{"compound": "tetragonal TlInTe2", "method": "r2SCAN+D4", "unit cell volume (16 atoms) [Å³]": 539.8, "volume per atom [Å³]": 33.74}
{"compound": "Bi2NiO5", "space_group": "P2_1/c", "method": "r2SCAN+U+rVV10", "unit-cell volume [Å³]": 413.8, "number of formula units Z": 4}
{"compound": "CaMg2In4", "space_group": "I4/mmm", "method": "DFT (r2SCAN)", "cell volume V (14 atoms) [Å³]": 348.7}
{"compound": "Sr2MnRuO6", "space_group": "I4/m", "method": "r2SCAN+U", "cell volume V [Å³]": 240.2, "number of atoms in the cell": 20, "volume per atom [Å³]": 12.01}
{"compound": "Ba2ScNbSe6", "space_group": "Fm-3m", "method": "DFT-PBEsol", "cell volume [Å³]": 1067, "number of formula units Z": 4}
{"compound": "Cu5GaSi2Se8", "space_group": "P1", "method": "r2SCANh", "volume of the unit cell [Å³]": 1009, "number of atoms in the cell": 48}
{"compound": "GeSiO4", "space_group": "Pmn2_1", "method": "SevenNet-l3i5 (machine-learned potential)", "conventional cell volume [Å³]": 106.0, "number of formula units Z": 2}
{"compound": "Pb3S2Se", "space_group": "P21/m", "method": "MACE-MPA-0 (machine-learned potential)", "volume of the unit cell [Å³]": 339.4, "number of formula units Z": 2}
{"compound": "pyrite-type IrO2", "method": "rev-vdW-DF2", "conventional cell volume [Å³]": 118.5, "number of formula units Z": 4}
{"compound": "Zn5S4Te", "space_group": "R3m", "method": "MACE-MPA-0+D3(BJ) (machine-learned potential)", "cell volume V (hexagonal axes) [Å³]": 629.5, "number of formula units Z": 3, "volume per atom [Å³]": 20.98}
{"compound": "ScPtSi", "space_group": "P-6m2", "method": "DFT (r2SCAN)", "unit cell volume (6 atoms) [Å³]": 99.90, "volume per atom [Å³]": 16.65}
{"compound": "MgCd2Se3", "space_group": "Cmc2_1", "method": "DFT (r2SCAN)", "cell volume [Å³]": 671.1, "number of atoms in the cell": 24}